Computed values

MACE-MPA-0 (machine-learned potential) run on In3BN4 (P-43m) finished: volume of the unit cell (Z = 1) = 100.8 Å³
DFT (PBE) run on B2NSb (R3m) finished: volume of the unit cell (hexagonal axes, 12 atoms) = 148.9 Å³
DFT (r2SCAN) run on YbReO3 (Pnma) finished: volume of the unit cell (Z = 4) = 233.6 Å³, volume per atom = 11.68 Å³
rev-vdW-DF2 run on SnSTe (P-6m2) finished: volume of the unit cell = 156.6 Å³, number of formula units Z = 2
DFT (r2SCAN) run on MgSiPSb (I212121) finished: volume of the unit cell = 401.1 Å³, number of formula units Z = 4
hybrid DFT (HSE06) run on In5NAs3Sb (R3m) finished: volume of the unit cell (hexagonal axes, Z = 3) = 807.1 Å³
PET-MAD-S 1.6 (machine-learned potential) run on SrGe3Si (I4mm) finished: volume of the unit cell (10 atoms) = 217.3 Å³
DFT (PBE) run on γ-CuBr finished: volume of the unit cell = 187.7 Å³, number of atoms in the cell = 8
MS-B86bl run on ScPt2 (I4/mmm) finished: volume of the unit cell = 101.2 Å³, number of formula units Z = 2, volume per atom = 16.87 Å³
r2SCAN+rVV10 run on BaIn2Sb4 (Pnma) finished: volume of the unit cell = 911.7 Å³, number of atoms in the cell = 28
MACE-MPA-0 (machine-learned potential) run on Ta3IrNi3Si5 (R3m) finished: volume of the unit cell (hexagonal axes, Z = 3) = 555.6 Å³
SevenNet-0 (machine-learned potential) run on Sc6Al2O (Fm-3m) finished: volume of the unit cell = 669.9 Å³, number of formula units Z = 4
DFT (r2SCAN) run on CuCdZnAlTe4 (I-4) finished: volume of the unit cell = 472.2 Å³, number of atoms in the cell = 16
PET-MAD-S 1.6 (machine-learned potential) run on BaSiO3 (R-3m) finished: volume of the unit cell (hexagonal axes) = 535.0 Å³, number of formula units Z = 9, volume per atom = 11.89 Å³
DFT (r2SCAN) run on CaRhSi (P4/nmm) finished: volume of the unit cell (6 atoms) = 117.6 Å³, volume per atom = 19.59 Å³
MACE-MPA-0 (machine-learned potential) run on LaGa2 (P6/mmm) finished: volume of the unit cell = 72.54 Å³, number of formula units Z = 1
r2SCAN+rVV10 run on C6H4BCl3N2Se (C2/m) finished: volume of the unit cell = 952.3 Å³, number of atoms in the cell = 68
r2SCAN+rVV10 run on Fr2PtBi2 (Cmcm) finished: volume of the unit cell = 832.4 Å³, number of atoms in the cell = 20
PET-MAD-S 1.6 (machine-learned potential) run on AgGaSe2O8 (C2/m) finished: volume of the unit cell (Z = 2) = 320.3 Å³
DFT (PBEsol) run on YbAuSb (P63mc) finished: volume of the unit cell (6 atoms) = 139.0 Å³
r2SCAN+rVV10 run on In32P31I (P-43m) finished: volume of the unit cell = 1666 Å³, number of atoms in the cell = 64
DFT (PBE) run on Zr2S3Te (R-3m) finished: volume of the unit cell (hexagonal axes) = 920.3 Å³, number of formula units Z = 6
DFT (r2SCAN) run on Ti3Sn (Cmcm) finished: volume of the unit cell (Z = 4) = 284.8 Å³
SevenNet-l3i5 (machine-learned potential) run on α-GaPO4 (P3121) finished: volume of the unit cell (Z = 3) = 244.4 Å³